* monoclinic TlCrI₄ (space group C2/c, monoclinic): r2SCAN+U+rVV10 occupied I 5p band center relative to the valence band maximum -1.96 eV
* monoclinic C₁₄H₁₀Br₂Cu₂N₄ (space group C2/c, monoclinic): r2SCAN+rVV10 mean atoms-in-molecules (AIM) basin volume for Cu 13.9 Å^3, mean atoms-in-molecules (AIM) basin volume for C 10.0 Å^3, mean atoms-in-molecules (AIM) basin volume for N 13.0 Å^3, mean atoms-in-molecules (AIM) basin volume for H 6.4 Å^3, mean atoms-in-molecules (AIM) basin volume for Br 39.1 Å^3
* orthorhombic ordered Zr₃Mo₀.₅W₁.₅ (space group Amm2, orthorhombic): PBEsol (remark: without LO-TO splitting) highest optical phonon frequency at Γ 212 cm^-1
* TaVMo3 (space group Cmcm): r2SCAN Ta-5d N(E_F) per eV per Ta atom 0.42, V-3d N(E_F) per eV per V atom 0.48, Mo-4d N(E_F) per eV per Mo atom 0.42
* triclinic CoTi₅Se₁₀ (space group P1̄, triclinic): r2SCAN formation energy from the elements -1.2 eV per atom
* tetragonal LaHf₂Ir₂ (space group I4/mmm, tetragonal): PBEsol+SOC superconducting critical temperature T_c at μ* = 0.10 1.2 K, superconducting critical temperature T_c at μ* = 0.16 0.36 K
* BaPd5 (space group P6/mmm), (0001) surface, ending in half a plane of BaPd2 over 3 Pd: r2SCAN outward relaxation of surface Ba atoms relative to the slab center -0.33 Å, outward relaxation of surface Pd atoms relative to the slab center -0.11 Å
* tetragonal Cu₂MgO₄ (space group I4₁/amd, tetragonal): PBEsol volume 11 Å³/atom
* monoclinic La₆PdTe₅ (space group C2/m, monoclinic): r2SCAN+rVV10 DOS(E_F) (with SOC) 0.51 per eV per atom
* trigonal MnGeTeO₆ (space group P312, trigonal): r2SCAN+U phonon contribution to the Helmholtz free energy (T = 50 K) 75 meV/atom, phonon contribution to the Helmholtz free energy (T = 100 K) 74 meV/atom, phonon contribution to the Helmholtz free energy (T = 200 K) 67 meV/atom, phonon contribution to the Helmholtz free energy (T = 298 K) 53 meV/atom, phonon contribution to the Helmholtz free energy (T = 600 K) -23 meV/atom, phonon contribution to the Helmholtz free energy (T = 1000 K) -179 meV/atom
* NdSb(100)/CdO(100): r2SCAN+rVV10 shortest interfacial contact distance 2.35 Å, interface dipole 0.102 eV
* Fr3H2Cl (space group P-3m1): r2SCAN+rVV10 theoretical bandgap energy 2.6 eV
* orthorhombic BaIn₂Te₄ (space group Cccm, orthorhombic): r2SCAN+SOC (remark: The undoped crystal's own electrons and holes change the coefficient by 10 μV/K or more up to 10¹⁸ per cm³ at 900 K, and the second set's often at heavier doping and lower temperature too. Those values hang on the gap, and on giving electrons and holes the same relaxation time. r2SCAN usually makes a gap too narrow. HSE06 gives these bands a gap of 1.40 eV) ratio of a-axis electrical conductivity to relaxation time at 600 K without doping 0.00018 ×10¹⁸ per Ω m s, ratio of a-axis electrical conductivity to relaxation time at 900 K without doping 0.010 ×10¹⁸ per Ω m s, ratio of b-axis electrical conductivity to relaxation time at 600 K without doping 0.00013 ×10¹⁸ per Ω m s, ratio of b-axis electrical conductivity to relaxation time at 900 K without doping 0.0074 ×10¹⁸ per Ω m s, intrinsic c-axis conductivity normalised by the relaxation time τ at 600 K 0.00014 ×10¹⁸ per Ω m s, intrinsic c-axis conductivity normalised by the relaxation time τ at 900 K 0.0077 ×10¹⁸ per Ω m s
* CdGaON (space group Pca21), Si on Ga's site, in equilibrium with the phases into which the crystal would decompose: r2SCAN with HSE06 band edges defect formation energy of the +1 charge state for E_F at the valence band edge -1.30 eV, defect formation energy of the 0 charge state for E_F at the valence band edge 0.34 eV
* orthorhombic Pr₂Ta₃O₈Se₂ (space group Pnnm, orthorhombic): r2SCAN (remark: 4f levels left out) E_hull 0.0 meV/atom, D_calc 8.15 g/cm³, spin-orbit-corrected formation energy per atom -2.987 eV per atom
* trigonal Ag₇Au₃Sn (space group P3m1, trigonal): r2SCAN unscreened free-electron (Drude) plasma energy 5.36 eV, lowest bare plasma energy over all polarisations 4.95 eV, plasmonic figure of merit −ε′/ε″ at 633 nm 1.9, solar absorptance at zero transmittance 22 %, visible light transmittance of a 10 nm film 40 %, width of the hyperbolic region 0.00 eV
* Nb4WIr5 (space group P4/mmm): r2SCAN Nb-4d N(E_F) per eV per Nb atom 0.92, W-5d N(E_F) per eV per W atom 0.76, Ir-5d N(E_F) per eV per Ir atom 0.40
* hexagonal TaW₃N₄ (space group P6̄m2, hexagonal): HSE06 density of states within about 0.4 eV of the Fermi energy 0.364 states/eV per atom
* trigonal Cs₃BiPa₂O₉ (space group P3̄m1, trigonal): r2SCAN electron occupation of the 5p subshell per cesium atom 5.9, occupied Cs 5p band center relative to the valence band maximum -5.85 eV, electron occupation of the 6s subshell per bismuth atom 1.2, occupied Bi 6s band center relative to the valence band maximum -8.55 eV, electron occupation of the 6p subshell per bismuth atom 1.2, occupied Bi 6p band center relative to the valence band maximum -3.68 eV
* Pd3Ge (space group Pnma): r2SCAN K_0 153 GPa
* tetragonal ordered Mg₀.₅Cd₀.₅SiP₂ (space group I4̄, tetragonal), Si_Mg: r2SCAN with HSE06 band edges no-phonon line energy for hole trapping by the defect in charge state +1 1.25 eV, Franck–Condon shift for hole capture at charge +1 0.35 eV, mean phonon energy ħω for hole capture at q = +1 36 meV, Huang–Rhys factor S (lower bound, hole capture, q = +1) 9.7, classical hole capture barrier from the configuration coordinate diagram (initial charge +1) 0.59 eV, emission peak energy for radiative hole capture in charge state +1 0.90 eV
* hexagonal gallium(III) iodate (space group P6₃, hexagonal), N_O, site 6c at 0.13 0.55 0.79: HSE06 (3+/2+) charge transition level above the VBM 0.82 eV, (3+/2+) charge transition level below the CBM 4.09 eV, (2+/1+) charge transition level above the VBM 1.18 eV, (2+/1+) charge transition level below the CBM 3.72 eV, (1+/0) charge transition level above the VBM 1.25 eV, (1+/0) charge transition level below the CBM 3.66 eV
* B3As2Bi (space group P3m1): PBEsol (remark: without LO-TO splitting) highest optical phonon frequency at Γ 689 cm^-1
* TbH3 (space group Fm-3m): r2SCAN solar absorptance at zero transmittance 62 %, visible light transmittance of a 10 nm film 34 %, average interband dielectric loss factor ε″ over the 800–2500 nm band 7.5
* CsCaAs (space group P4/nmm), (001) surface: r2SCAN VBM depth below vacuum 2.1 eV
* monoclinic Pd₅S₂ (space group C2/c, monoclinic), (311̄)-oriented surface: RPBE surface energy γ 0.3 J/m^2
* Co2SiO4 (space group Pnma), at 300 K: r2SCAN+U percentage ratio of third-order to harmonic forces under classical thermal sampling 14, 100 × τ_4ph⁻¹/τ_total⁻¹ for heat-carrying modes 6, tunnelling contribution as a percentage of thermal conductivity 8
* Fd-3m LuRh2(110) on C2/c Ta6S(100): r2SCAN+rVV10 ideal work of separation 4.51 J/m^2, shortest interfacial contact distance 2.35 Å, contact potential 0.223 eV
* YHfNi2Si2 (space group P-6m2): r2SCAN D_calc 7.49 g/cm³, energy relative to competing phases 4 meV/atom, atomization energy per atom 5.73 eV per atom, DOS at the Fermi level 0.41 per eV per atom
* tetragonal strontium titanium oxide, diffusion of interstitial Na, 1+ charge state: CCSD(T) embedded in RPA+ (remark: this method missed its lab check) activation energy for 3D migration 0.96 eV
* hexagonal Ca₃Mn(SO₄)₂(OH)₆·3H₂O (space group P6₃/mmc, hexagonal): r2SCAN+U c_V(298 K) 0.938 J/g·K
* Sr5SeS4 (space group C2/m), holes: r2SCAN+SOC largest ratio of power factor to scattering time at 300 K 6.6 ×10¹⁰ W/(m K² s), largest ratio of power factor to scattering time at 600 K 19 ×10¹⁰ W/(m K² s), largest ratio of power factor to scattering time at 900 K 32 ×10¹⁰ W/(m K² s)